RaMnI4 (space group I41/amd)
functional: r²SCAN+U+rVV10
Mn 3d orbital occupancy per atom: 5.3
barycentre of the filled part of the Mn 3d band referenced to the valence band edge Ev: -3.28 eV
I 5p orbital occupancy per atom: 5.7
barycentre of the filled part of the I 5p band referenced to the valence band edge Ev: -1.04 eV

Fe2Rh5Ir2 (space group P-1)
functional: r2SCAN
Fe 3d orbital occupancy per atom: 6.5
EF-referenced center of mass of the occupied Fe 3d partial DOS: -3.52 eV
Rh 4d orbital occupancy per atom: 8.2
EF-referenced center of mass of the occupied Rh 4d partial DOS: -3.07 eV
Ir 5d orbital occupancy per atom: 7.9
EF-referenced center of mass of the occupied Ir 5d partial DOS: -3.64 eV

LiHfNiGa (space group F-43m)
functional: r2SCAN
Ga 4p orbital occupancy per atom: 2.9
barycentre of the filled part of the Ga 4p band referenced to the valence band edge Ev: -2.28 eV

Fr3CuF6 (space group P-1)
functional: r2SCAN
Cu 3d orbital occupancy per atom: 8.7
barycentre of the filled part of the Cu 3d band referenced to the valence band edge Ev: -2.95 eV
F 2p orbital occupancy per atom: 5.7
barycentre of the filled part of the F 2p band referenced to the valence band edge Ev: -1.67 eV

RbNa2VS4 (space group I-42m)
functional: r²SCAN+rVV10
Rb 4p orbital occupancy per atom: 6.0
barycentre of the filled part of the Rb 4p band referenced to the valence band edge Ev: -9.79 eV
V 3d orbital occupancy per atom: 3.7
barycentre of the filled part of the V 3d band referenced to the valence band edge Ev: -2.15 eV
S 3p orbital occupancy per atom: 4.9
barycentre of the filled part of the S 3p band referenced to the valence band edge Ev: -1.54 eV

C4H10Hg2O6P2 (space group P21/c)
functional: r²SCAN+rVV10
P 3p orbital occupancy per atom: 1.3
barycentre of the filled part of the P 3p band referenced to the valence band edge Ev: -5.53 eV
O 2p orbital occupancy per atom: 5.1
barycentre of the filled part of the O 2p band referenced to the valence band edge Ev: -3.23 eV

AgCuPtF6 (space group P42nm)
functional: r²SCAN+U
F 2p orbital occupancy per atom: 5.6
barycentre of the filled part of the F 2p band referenced to the valence band edge Ev: -5.18 eV

NaGaPo2 (space group I4/mcm)
functional: r²SCAN+rVV10
Ga 4s orbital occupancy per atom: 1.2
EF-referenced center of mass of the occupied Ga 4s partial DOS: -6.29 eV
Ga 4p orbital occupancy per atom: 1.8
EF-referenced center of mass of the occupied Ga 4p partial DOS: -4.45 eV
Po 6p orbital occupancy per atom: 4.4
EF-referenced center of mass of the occupied Po 6p partial DOS: -2.15 eV

Hf2ZrC3 (space group P-3m1)
functional: r2SCAN
Hf 5d orbital occupancy per atom: 2.8
Zr 4d orbital occupancy per atom: 2.7
C 2p orbital occupancy per atom: 3.3
EF-referenced center of mass of the occupied C 2p partial DOS: -2.75 eV

BaAu2Ge2 (space group I4/mmm)
functional: r2SCAN
Ba 5p orbital occupancy per atom: 6.0
EF-referenced center of mass of the occupied Ba 5p partial DOS: -13.39 eV
Au 5d orbital occupancy per atom: 9.7
EF-referenced center of mass of the occupied Au 5d partial DOS: -4.75 eV
Ge 4s orbital occupancy per atom: 1.6
EF-referenced center of mass of the occupied Ge 4s partial DOS: -8.42 eV

Ba3Ag2Al7 (space group R-3m)
functional: r2SCAN
Ba 5p orbital occupancy per atom: 5.9
EF-referenced center of mass of the occupied Ba 5p partial DOS: -13.43 eV
Ag 4d orbital occupancy per atom: 9.8
EF-referenced center of mass of the occupied Ag 4d partial DOS: -5.36 eV
Al 3p orbital occupancy per atom: 2.5
EF-referenced center of mass of the occupied Al 3p partial DOS: -2.45 eV

Ba10YBi9O30 (space group P-1)
functional: r2SCAN
Ba 5p orbital occupancy per atom: 5.9
barycentre of the filled part of the Ba 5p band referenced to the valence band edge Ev: -11.95 eV
Y 4d orbital occupancy per atom: 1.3
barycentre of the filled part of the Y 4d band referenced to the valence band edge Ev: -3.32 eV
Bi 6s orbital occupancy per atom: 1.3
barycentre of the filled part of the Bi 6s band referenced to the valence band edge Ev: -9.04 eV